We ran r2SCAN with HSE06 band edges on a-HfO₂ covered by largely disordered Ba₃Nb, interfacial oxygen 4.5 nm⁻² (remark: a learned potential made the glass; doubtful) and found that its p-SBH is 4.734 eV.

We ran r2SCAN with HSE06 band edges on the β-Ga₂O₃(100)/InBi interface (remark: this method failed its lab check) and found that its p-SBH is 3.45 eV.

We ran r2SCAN with HSE06 band edges on a-Al₂O₃ covered by crystalline W₃Lu (remark: a learned potential made the glass; doubtful) and found that its p-SBH is 4.379 eV.

We ran r2SCAN with HSE06 band edges on a-Al₂O₃ covered by Zn₃Sn (remark: a learned potential made the glass; doubtful) and found that its p-SBH is 4.295 eV.

When a-ZrO₂ covered by Co₃Pb is calculated with r2SCAN with HSE06 band edges (remark: a learned potential made the glass; doubtful), the p-SBH is 3.58 eV.

When a-HfO₂ covered by Mn₃Nb is calculated with r2SCAN with HSE06 band edges (remark: a learned potential made the glass; doubtful), the p-SBH is 4.006 eV.

We ran r2SCAN with HSE06 band edges on a-Al₂O₃ covered by crystalline Ti₃AlN₄, interfacial oxygen 2 nm⁻² (remark: a learned potential made the glass; doubtful) and found that its p-SBH is 4.204 eV.

We ran r2SCAN with HSE06 band edges on a-HfO₂ covered by ReTi (remark: a learned potential made the glass; doubtful) and found that its p-SBH is 4.20 eV.

When amorphous P2Si2O9 on GaN is calculated with r2SCAN with hybrid band edges (remark: a learned potential made the glass), the VBO (barrier for holes) is 1.78 eV.

We ran r2SCAN with HSE06 band edges on a-Al₂O₃ covered by crystalline MoNbC₂, interfacial oxygen 4.5 nm⁻² (remark: a learned potential made the glass; doubtful) and found that its p-SBH is 3.876 eV.

When a-Si₀.₆Ta₀.₄O₁.₈₉N₀.₂₁ on GaN is calculated with r2SCAN with hybrid band edges (remark: a learned potential made the glass), the VBO (barrier for holes) is 1.097 eV.

When a-ZrO₂ covered by crystalline Ti₃Mo, interfacial oxygen 7 nm⁻² is calculated with r2SCAN with HSE06 band edges (remark: a learned potential made the glass; doubtful), the p-SBH is 4.213 eV.

When a-HfSiO₄ covered by crystalline Ni₃Ir is calculated with r2SCAN with HSE06 band edges (remark: a learned potential made the glass; doubtful), the p-SBH is 3.512 eV.

We ran r2SCAN with hybrid band edges on a-HfO₁.₂₂N₀.₅₂ on 4H-SiC (remark: a learned potential made the glass) and found that its VBO (barrier for holes) is 1.06 eV.

We ran r2SCAN with HSE06 band edges on largely disordered Tl3Cr on amorphous Al2O3 with 4.5 O/nm² between them (remark: a learned potential made the glass; doubtful) and found that its p-SBH is 3.514 eV.

When a-ZrO₂ covered by largely disordered Y₃Rh, interfacial oxygen 7 nm⁻² is calculated with r2SCAN with HSE06 band edges (remark: a learned potential made the glass; doubtful), the p-SBH is 4.424 eV.